We ran r2SCAN meta-GGA on Ni6B2P (Immm, orthorhombic) and found that its hull distance is 72 meV atom⁻¹, its atomization energy per atom is 5.16 eV/atom, its N(EF) is 0.47 per eV per atom, its unrenormalized Sommerfeld coefficient γ0 is 10.08 mJ/(mol K²) and its density is 8.04 g/cm³.
We ran r2SCAN meta-GGA on Sc8Ge3AsTe4 (R-3m) and found that its hull distance is 11 meV atom⁻¹, its atomization energy per atom is 4.77 eV/atom, its N(EF) is 0.20 per eV per atom, its unrenormalized Sommerfeld coefficient γ0 is 7.7 mJ/(mol K²), its density is 5.19 g/cm³ and its ΔEf with SOC is -1.275 eV/atom.
We ran r2SCAN meta-GGA on Sc2Zn3In3 (Pmmm) and found that its hull distance is 26 meV atom⁻¹, its atomization energy per atom is 2.82 eV/atom, its N(EF) is 0.42 per eV per atom, its unrenormalized Sommerfeld coefficient γ0 is 8.00 mJ/(mol K²) and its density is 6.78 g/cm³.
When Co4NiRh (P-1) is calculated with r2SCAN meta-GGA, the hull distance is 44 meV atom⁻¹, the atomization energy per atom is 4.81 eV/atom, the N(EF) is 0.90 per eV per atom, the unrenormalized Sommerfeld coefficient γ0 is 12.72 mJ/(mol K²) and the density is 9.66 g/cm³.
When Mo3Nb4Ta4 (C2/m, monoclinic) is calculated with r2SCAN meta-GGA, the hull distance is 52 meV atom⁻¹, the atomization energy per atom is 6.83 eV/atom, the N(EF) is 0.99 per eV per atom, the unrenormalized Sommerfeld coefficient γ0 is 25.6 mJ/(mol K²), the density is 12.09 g/cm³ and the ΔEf with SOC is -0.068 eV/atom.
We ran r2SCAN meta-GGA on BiAu4Pd4 (I4/mmm, tetragonal) and found that its hull distance is 40 meV atom⁻¹, its atomization energy per atom is 3.72 eV/atom, its N(EF) is 0.34 per eV per atom, its unrenormalized Sommerfeld coefficient γ0 is 7.11 mJ/(mol K²), its density is 15.3 g/cm³ and its ΔEf with SOC is -0.096 eV/atom.
When TiBe2 (Fd-3m) is calculated with r2SCAN meta-GGA, the hull distance is 0.0 meV atom⁻¹, the atomization energy per atom is 4.34 eV/atom, the N(EF) is 0.34 per eV per atom, the unrenormalized Sommerfeld coefficient γ0 is 2.43 mJ/(mol K²) and the density is 3.29 g/cm³. Measurements on TiBe2 (Fd-3m) find a Sommerfeld coefficient of 56.31 mJ/(mol K²) (zero field, at 0 K, low-temperature heat capacity) and a density of 3.23 g/cm³.
When PdNiLa2Si4 (Amm2, orthorhombic) is calculated with r2SCAN meta-GGA, the hull distance is 10 meV atom⁻¹, the atomization energy per atom is 5.27 eV/atom, the N(EF) is 0.41 per eV per atom, the unrenormalized Sommerfeld coefficient γ0 is 7.68 mJ/(mol K²) and the density is 6.12 g/cm³.
When Zn2Sr2Si3 (Cmcm, orthorhombic) is calculated with r2SCAN meta-GGA, the hull distance is 98 meV atom⁻¹, the atomization energy per atom is 3.30 eV/atom, the N(EF) is 0.23 per eV per atom, the unrenormalized Sommerfeld coefficient γ0 is 3.78 mJ/(mol K²) and the density is 4.38 g/cm³.
When Co2ScC (P6222, hexagonal) is calculated with r2SCAN meta-GGA, the hull distance is 72 meV atom⁻¹, the atomization energy per atom is 5.52 eV/atom, the N(EF) is 0.33 per eV per atom, the unrenormalized Sommerfeld coefficient γ0 is 3.16 mJ/(mol K²) and the density is 6.39 g/cm³.
We ran r2SCAN meta-GGA on ScHf2InN (P4/mmm) and found that its hull distance is 106 meV atom⁻¹, its atomization energy per atom is 5.75 eV/atom, its N(EF) is 0.62 per eV per atom, its unrenormalized Sommerfeld coefficient γ0 is 7.30 mJ/(mol K²), its density is 10.02 g/cm³ and its ΔEf with SOC is -0.961 eV/atom.
When fluorite-type TiH2 is calculated with r2SCAN meta-GGA, the hull distance is 0.0 meV atom⁻¹, the atomization energy per atom is 3.66 eV/atom, the N(EF) is 0.50 per eV per atom, the unrenormalized Sommerfeld coefficient γ0 is 3.54 mJ/(mol K²) and the density is 3.88 g/cm³. Experiment gives it a density of 3.752 g/cm³ (fcc). Experiment gives TiH2 (phase not stated) a cohesive energy of 3.59 eV per atom and a Sommerfeld coefficient of 4.5 mJ/(mol K²).
When Hf4LaN6 (Cmcm, orthorhombic) is calculated with r2SCAN meta-GGA, the hull distance is 0.0 meV atom⁻¹, the atomization energy per atom is 7.20 eV/atom, the N(EF) is 0.10 per eV per atom, the unrenormalized Sommerfeld coefficient γ0 is 2.6 mJ/(mol K²), the density is 10.96 g/cm³ and the ΔEf with SOC is -1.916 eV/atom.
When Ni4P3S5 (R3, rhombohedral) is calculated with r2SCAN meta-GGA, the hull distance is 54 meV atom⁻¹, the atomization energy per atom is 4.03 eV/atom, the N(EF) is 0.31 per eV per atom, the unrenormalized Sommerfeld coefficient γ0 is 8.6 mJ/(mol K²) and the density is 4.67 g/cm³.
We ran r2SCAN meta-GGA on Fe7Hf4Si6 (Im-3m, cubic) and found that its hull distance is 69 meV atom⁻¹, its atomization energy per atom is 5.56 eV/atom, its N(EF) is 0.55 per eV per atom, its unrenormalized Sommerfeld coefficient γ0 is 22.1 mJ/(mol K²), its density is 9.18 g/cm³ and its ΔEf with SOC is -0.496 eV/atom.
When MgGa (Pmma) is calculated with r2SCAN meta-GGA, the hull distance is 58 meV atom⁻¹, the atomization energy per atom is 2.39 eV/atom, the N(EF) is 0.29 per eV per atom, the unrenormalized Sommerfeld coefficient γ0 is 1.38 mJ/(mol K²) and the density is 4.20 g/cm³.
When InNbHfC (P-3m1, trigonal) is calculated with r2SCAN meta-GGA, the hull distance is 13 meV atom⁻¹, the atomization energy per atom is 6.37 eV/atom, the N(EF) is 0.26 per eV per atom, the unrenormalized Sommerfeld coefficient γ0 is 2.40 mJ/(mol K²), the density is 9.92 g/cm³ and the ΔEf with SOC is -0.670 eV/atom.
We ran r2SCAN meta-GGA on Zn3AuZr (P21/m, monoclinic) and found that its hull distance is 36 meV atom⁻¹, its atomization energy per atom is 3.03 eV/atom, its N(EF) is 0.32 per eV per atom, its unrenormalized Sommerfeld coefficient γ0 is 3.80 mJ/(mol K²), its density is 9.93 g/cm³ and its ΔEf with SOC is -0.335 eV/atom.
When La2Y2CBi2 (I4/mmm, tetragonal) is calculated with r2SCAN+rVV10, the hull distance is 0.0 meV atom⁻¹, the atomization energy per atom is 5.23 eV/atom, the N(EF) is 0.76 per eV per atom, the unrenormalized Sommerfeld coefficient γ0 is 12.60 mJ/(mol K²), the density is 7.41 g/cm³ and the ΔEf with SOC is -0.935 eV/atom.
When PtRhFe2 (Pmmm, orthorhombic) is calculated with r2SCAN meta-GGA, the hull distance is 23 meV atom⁻¹, the atomization energy per atom is 5.38 eV/atom, the N(EF) is 0.54 per eV per atom, the unrenormalized Sommerfeld coefficient γ0 is 5.04 mJ/(mol K²), the density is 12.57 g/cm³ and the ΔEf with SOC is -0.257 eV/atom.
When BaSr4Fe5O15 (Cmmm) is calculated with r2SCAN+U, the hull distance is 12 meV atom⁻¹, the N(EF) is 0.12 per eV per atom, the unrenormalized Sommerfeld coefficient γ0 is 7.2 mJ/(mol K²) and the density is 5.76 g/cm³.
When RuCu3Cl2F6 (C2/m, monoclinic) is calculated with r2SCAN meta-GGA, the hull distance is 77 meV atom⁻¹, the atomization energy per atom is 3.62 eV/atom, the N(EF) is 0.47 per eV per atom, the unrenormalized Sommerfeld coefficient γ0 is 13.2 mJ/(mol K²) and the density is 4.55 g/cm³.
We ran r2SCAN meta-GGA on Mo5W2 (R-3m, rhombohedral) and found that its hull distance is 3 meV atom⁻¹, its atomization energy per atom is 6.30 eV/atom, its N(EF) is 0.50 per eV per atom, its unrenormalized Sommerfeld coefficient γ0 is 8.26 mJ/(mol K²), its density is 12.79 g/cm³ and its ΔEf with SOC is 0.005 eV/atom.
When La6IrPt2Br3 (C2/m) is calculated with r2SCAN+rVV10, the hull distance is 0.0 meV atom⁻¹, the atomization energy per atom is 5.59 eV/atom, the N(EF) is 0.71 per eV per atom, the unrenormalized Sommerfeld coefficient γ0 is 20.2 mJ/(mol K²), the density is 7.61 g/cm³ and the ΔEf with SOC is -1.438 eV/atom.